DFT results

1. rhombohedral AgInSn (space group R3m, rhombohedral): PET-MAD-S 1.6 (machine-learned potential) unit-cell volume (hexagonal axes) 208.1 Å³, number of formula units Z 3, volume per atom 23.13 Å³
2. Pb2Ti2O5S (space group Amm2): r²SCAN+rVV10 conventional cell volume (Z = 2) 299.4 Å³, volume per atom 14.97 Å³
3. tetragonal Nb2Ru3Ti2W (space group I4mm, tetragonal): r²SCAN unit-cell volume 494.5 Å³, number of atoms in the cell 32, volume per atom 15.45 Å³
4. monoclinic As3In7P4 (space group Cm, monoclinic): PBEsol unit-cell volume 743.8 Å³, number of atoms in the cell 28
5. cubic NiSn2 (space group Fm-3m, cubic): r²SCAN unit cell volume 240.8 Å³, number of atoms in the cell 12
6. monoclinic Co2FeNi (space group C2/m, monoclinic): PBEsol conventional cell volume 85.55 Å³, number of atoms in the cell 8
7. trigonal InS3Zr2 (space group P-3m1, trigonal): PBE volume of the conventional unit cell 132.4 Å³, number of formula units Z 1
8. hexagonal titanium dicarbide (TiC2) (space group P6/mmm, hexagonal): PBE cell volume V 23.82 Å³, number of formula units Z 1, volume per atom 7.940 Å³
9. monoclinic Lu2S7Si2 (space group C2/m, monoclinic): r²SCAN volume of the conventional unit cell (Z = 2) 520.1 Å³
10. trigonal C4Si3Sn5 (space group P3m1, trigonal): PET-OMat-S (machine-learned potential) unit cell volume (12 atoms) 216.3 Å³
11. rhombohedral Ga6GePd8Sn (space group R3, rhombohedral): PET-OMAD-S (machine-learned potential) volume of the conventional unit cell (hexagonal axes) 722.0 Å³, number of formula units Z 3
12. tetragonal AlGeSc (space group P4/nmm, tetragonal): r²SCAN conventional cell volume (6 atoms) 107.3 Å³
13. rhombohedral AuCuNi4Sn2 (space group R-3m, rhombohedral): revPBE unit cell volume (hexagonal axes, Z = 3) 350.6 Å³
14. cubic Al6As4Se4Zn (space group F-43m, cubic): r²SCAN+rVV10 unit-cell volume 1403 Å³, number of atoms in the cell 60
15. ThCr2Si2-type As2BaRh2 (space group I4/mmm, tetragonal): PBEsol volume of the conventional unit cell 207.8 Å³, number of formula units Z 2
16. rock-salt GaTe (space group Fm-3m): LAK volume of the conventional unit cell 214.5 Å³, number of formula units Z 4, volume per atom 26.81 Å³
17. hexagonal GaInS2 (space group P63mc, hexagonal): PBE+D3 unit cell volume 194.0 Å³, number of formula units Z 2
18. CuPt-ordered AsIn2Sb (space group R3m, rhombohedral): LDA unit cell volume (hexagonal axes, 12 atoms) 367.9 Å³
19. trigonal GaO3Ti (space group P-31m, trigonal): r²SCAN+U unit cell volume (10 atoms) 134.2 Å³
20. chalcopyrite copper aluminum ditelluride: OFR2 unit-cell volume 428.6 Å³, number of atoms in the cell 16
21. trigonal Hg4STe3 (space group P3m1, trigonal): HSE06 unit cell volume 263.8 Å³, number of formula units Z 1
22. tetragonal Ge3Hf8Ni (space group P422, tetragonal): PBEsol cell volume V (Z = 1) 221.2 Å³, volume per atom 18.43 Å³
23. rhombohedral CMoNNb (space group R3m, rhombohedral): PET-OMat-S (machine-learned potential) volume of the conventional unit cell (hexagonal axes) 131.1 Å³, number of formula units Z 3
24. rhombohedral Al5As2P3 (space group R3m, rhombohedral): PBEsol unit cell volume (hexagonal axes) 642.4 Å³, number of formula units Z 3, volume per atom 21.41 Å³